Q: What does PBEsol, harmonic, at constant volume give for cubic cesium magnesium bromide (CsMgBr3) in Pm-3m?
A: The PBEsol harmonic phonon heat capacity C<sub>V</sub> at 298 K is 121.5 J/(mol K).

Task: estimate the PBEsol, harmonic, at constant volume result for rutile nickel fluoride (NiF2).
Answer: PBEsol harmonic phonon heat capacity C<sub>V</sub> at 298 K 63.3 J/(mol K)
In experiments on it, the heat capacity is 15.31 cal/(mol K) (298 K).

Task: estimate the PBEsol, harmonic, at constant volume result for H₂Pd₂Pr in P6/mmm.
Answer: PBEsol harmonic phonon heat capacity C<sub>V</sub> at 298 K 90.5 J/(mol K)

Q: What does PBEsol, harmonic, at constant volume give for BaIr2Al9 in P6/mmm (element: Al)?
A: The PBEsol harmonic phonon heat capacity C<sub>V</sub> at 298 K is 269 J/(mol K).

Q: What does PBEsol, harmonic, at constant volume give for Ra2SrF6 in Immm?
A: The PBEsol harmonic phonon heat capacity C<sub>V</sub> at 298 K is 209.7 J/(mol K).

Task: estimate the PBEsol, harmonic, at constant volume result for Li<sub>3</sub>NbO<sub>4</sub> (lithium orthoniobate) in P6<sub>3</sub>mc.
Answer: PBEsol harmonic phonon heat capacity C<sub>V</sub> at 298 K 145.6 J/(mol K)

Q: What does PBEsol, harmonic, at constant volume give for Li2RhIn in F-43m?
A: The PBEsol harmonic phonon heat capacity C<sub>V</sub> at 298 K is 88.4 J/(mol K).

Q: What does PBEsol, harmonic, at constant volume give for ThSi2-type barium digermanide (BaGe2)?
A: The PBEsol harmonic phonon heat capacity C<sub>V</sub> at 298 K is 72.9 J/(mol K).